Computed values

trigonal Zn<sub>2</sub>ZrTiN<sub>4</sub> (P3m1, #156), gap: HSE06, wavelength: 248, period: 100, width: 30, height: 150 by PBEsol with the gap of HSE06, with independent particles -> Re(ñ) of the film at 248 nm 2.71, film extinction coefficient at 248 nm 1.80